Simulation summary

r2SCAN+rVV10 predicts that Ag(001) on Ti-ended PbTiO3(100) (tetragonal perovskite structure) has a spacing of 2.40 Å.